SnZnSr (P63/mmc, #194) / r2SCAN / unit-cell volume: 341.4 Å³ / number of atoms in the cell: 12 / volume per atom: 28.45 Å³
Ta5C3N3 (P-31m) / r2SCAN / cell volume V: 254.8 Å³ / number of formula units Z: 2
ScPb2SbO6 (Fm-3m, #225) / r2SCAN / cell volume: 533.2 Å³ / number of formula units Z: 4
AlBP2 (P-6m2) / PBE+D3(BJ) / conventional cell volume (Z = 1): 79.57 Å³
VNb2O3 (P4/mmm, #123) / r²SCAN+rVV10 / cell volume (6 atoms): 70.74 Å³ / volume per atom: 11.79 Å³
TaP (I41md, #109) / PBEsol / unit-cell volume (8 atoms): 124.0 Å³
cubic TaC / optB86b-vdW / cell volume V: 89.10 Å³ / number of formula units Z: 4
Cu3Al5 (C2/m) / PBEsol / unit cell volume (Z = 2): 225.4 Å³
PbF2 (Fm-3m, #225) / r²SCAN+SOC / cell volume (Z = 4): 207.2 Å³
Ni2K3F8 (Cmmm, #65) / r²SCAN+U / volume of the unit cell: 764.9 Å³ / number of atoms in the cell: 52 / volume per atom: 14.71 Å³
GeSi3C3Sn (P3m1) / LDA / volume of the unit cell: 107.9 Å³ / number of atoms in the cell: 8
Rb3TlSe2O8 (P-3m1, #164) / r2SCAN / unit cell volume (Z = 1): 271.6 Å³
Sc15LiC8 (P3m1, #156) / r2SCAN / volume of the conventional unit cell: 433.7 Å³ / number of atoms in the cell: 24 / volume per atom: 18.07 Å³
GaAlW2Se8 (Cm, #8) / LDA / unit cell volume (24 atoms): 488.3 Å³
Ag7BaF12 (Im-3, #204) / r2SCAN / unit cell volume: 616.0 Å³ / number of atoms in the cell: 40
Cr3Al24Ca16TeO64 (I-4, #82) / r2SCAN / cell volume V (216 atoms): 3208 Å³